Calculated properties

LiV2O4 [Fd-3m], element: Li by r2SCAN meta-GGA => mean lithium binding energy at interstitial sites 2.06 eV, average Li intercalation voltage 2.06 V, ΔV/V_0 on Li insertion 0.5 %, energy above competing phases after full Li insertion 38 meV per atom, largest linear strain of the host on filling with lithium 0.20 %